Simulation summary

## Bi1 Mg1 P1 Sn1 (space group I212121)
PET-OMAD-S (machine-learned potential) results
cell volume V: 475.2 Å³
number of atoms in the cell: 16

## Ba1 In1 Sr1 (space group F-43m)
PET-MAD-S 1.6 (machine-learned potential) results
cell volume V (Z = 4): 587.2 Å³
volume per atom: 48.93 Å³

## Cd1 F6 K1 Rb2 (space group P21/c)
r2SCAN results
cell volume V (Z = 2): 380.0 Å³

## Na4Tl4Al6Si6O24BrF (space group P23)
r2SCAN results
cell volume V: 759.0 Å³
number of formula units Z: 1

## Cu1 Ir1 Nb1 Ru1 (space group Pmmm)
vdW-DF results
cell volume V (Z = 1): 60.06 Å³

## AuSb (space group Cmcm)
r2SCAN results
cell volume V: 199.5 Å³
number of atoms in the cell: 8

## AlInO2 (space group I4mm)
PBEsol results
cell volume V: 120.1 Å³
number of formula units Z: 2
volume per atom: 15.01 Å³

## C3H9AsN6O4 (space group P-1)
r2SCAN+rVV10 results
cell volume V: 431.0 Å³
number of atoms in the cell: 46

## Co1 Cu3 Ni12 (space group P4/mmm)
vdW-DF2 results
cell volume V: 191.6 Å³
number of atoms in the cell: 16

## O3 Sr1 Zn2 (space group Cmc21)
PBEsol results
cell volume V (24 atoms): 336.5 Å³
volume per atom: 14.02 Å³

## Cs1 I1 O6 Sn1 (space group P312)
SevenNet-0 (machine-learned potential) results
cell volume V (9 atoms): 174.1 Å³

## KTi2As2H (space group P4/mmm)
r2SCAN+rVV10 results
cell volume V: 117.4 Å³
number of atoms in the cell: 6